{"formula": "CaCu3Ga2Sb2O12", "sg": "Pn-3, No. 201", "xc": "r²SCAN", "ratio of bulk modulus to shear modulus": 1.95, "compressional wave velocity [km/s]": 7.37, "vt [km/s]": 4.06, "average sound velocity [km/s]": 4.53, "TD [K]": 618, "minimum lattice thermal conductivity [W/mK]": 1.8}
{"formula": "MgRe2N4", "sg": "Pnnm", "xc": "r2SCAN+rVV10", "theoretical density [g/cc]": 10.13, "ΔE vs. competing phases [meV per atom]": -221, "crystal binding energy relative to isolated atoms [eV per atom]": 5.87}
{"formula": "P4/mmm NbIr(110) on Cmcm BaPdS2(110)", "xc": "r2SCAN+rVV10", "shortest interatomic distance across the interface [Å]": 2.31, "interface dipole potential [eV]": 1.65}
{"formula": "C20H14O2", "sg": "P-1, No. 2", "case": "fluorine-for-oxygen substitution (FO)", "xc": "HSE", "remark": "further charges may be stable", "(+1/0) donor level above the valence band [eV]": 1.46, "(+1/0) donor level below the conduction band [eV]": 2.12}
{"formula": "Ag2MgSiTe4", "sg": "I-42m, No. 121", "xc": "SevenNet-l3i5 (machine-learned potential)", "lowest optical phonon frequency at Γ (imaginary shown as negative) [cm^-1]": 23.16}
{"formula": "Hf2AuAl2", "sg": "C2/m, No. 12", "xc": "r²SCAN", "DOS(EF) [per eV per atom]": 0.36}
{"formula": "NbV2W3Mo6", "sg": "Cmmm, No. 65", "xc": "r²SCAN", "real permittivity ε′ at 633 nm": -2.3, "imaginary part of the dielectric constant at a wavelength of 633 nm": 27}
{"formula": "Y3Ni2Pd", "sg": "P4/mmm, No. 123", "xc": "r²SCAN", "absorptive part of the interband relative permittivity at 0.5 eV": 15, "absorptive part of the interband relative permittivity at 0.75 eV": 7.7, "absorptive part of the interband relative permittivity at 1 eV": 13, "absorptive part of the interband relative permittivity at 1.25 eV": 15, "absorptive part of the interband relative permittivity at 1.5 eV": 14, "absorptive part of the interband relative permittivity at 2 eV": 9.6}